Crystal  Space group  Case  experiment  Method  Remark  Result
TaNb2V  P4/mmm  -  -  r2SCAN  -  Fermi-level DOS including spin-orbit effects 1.31 per eV per atom; atomisation energy per atom including spin-orbit effects 6.19 eV/atom
ordered Ga₀.₈₇₅Al₀.₁₂₅As  F4̄3m  -  -  r2SCAN shifted to the HSE06 gap  -  refractive index extrapolated to infinite wavelength 3.21; high-frequency dielectric constant ε∞ 10.3; n at 589 nm 3.66; direct optical absorption onset E_onset at 1 μm⁻¹ 1.51 eV; theoretical onset–gap separation (E_onset − E_gap) 0.04 eV; direct optical absorption onset E_onset at 10 μm⁻¹ 2.73 eV
PaPo₂Te₃  Cmcm  -  -  r2SCAN, intrinsic part, bands filled at 300 K  -  σSH (r2SCAN) 205 ħ/e S/cm; r2SCAN spin Hall conductivity with spin polarization parallel to the spin current 171 ħ/e S/cm
Ti3WMo2B4  Amm2  -  -  r2SCAN  -  Im ε_inter at ħω = 3 eV 18; Im ε_inter at ħω = 5 eV 13
Fd3̄m La₂Zr₂O₇(110) deposited on Fm3̄m Au(111)  -  -  -  r2SCAN+rVV10  this method missed its lab check  film's out-of-plane static permittivity 28.0
rock-salt SnSe  Fm-3m  (001) surface, 14.9 Å film  -  PBEsol  -  surface formation energy 0.3 J/m2
P3̄m1 NiTe₂(0001) deposited on Pmn2₁ Cu₂CdSiSe₄(010)  -  -  -  r2SCAN+rVV10  this method failed a lab check: work of separation  W_sep 0.45 J/m2
Y₇Co₂Bi₂  Imm2  -  -  r2SCAN  -  largest local spin moment inside an integration sphere 1.37 μ_B; energy by which the best altermagnetic configuration is favored over the best non-altermagnetic one -8.8 meV per magnetic atom
tetragonal perovskite strontium chromite  -  -  -  r2SCAN+U  -  Im ε_inter at ħω = 0.5 eV 0.13; Im ε_inter at ħω = 0.75 eV 2.0; Im ε_inter at ħω = 1 eV 1.1; Im ε_inter at ħω = 1.25 eV 0.99; Im ε_inter at ħω = 1.5 eV 3.8; Im ε_inter at ħω = 2 eV 1.6
As₂TeSe₂  C2/m  at a temperature of 300 K  -  r2SCAN+rVV10  -  a-axis κph within one 100 nm crystallite 0.44 W/m·K; κL ∥ b (within one 100 nm grain) 2.4 W/m·K; phonon thermal conductivity in the c direction inside one 100 nm grain 0.67 W/m·K
krypton (Kr)  P6₃/mmc  under an applied pressure of 0.5 GPa  Kr (solid, Fm-3m) at ambient pressure: electron mass = 0.5 m_e (from Wannier series of methyl iodide impurity, impurity absorption spectra)  HSE06+D3  -  electron band mass 0.47 m_0
Cu₂HgSnS₄  I4̄2m  V_Cu⁰ center, copper-rich environment  -  r2SCAN  -  energy of formation 0.8 eV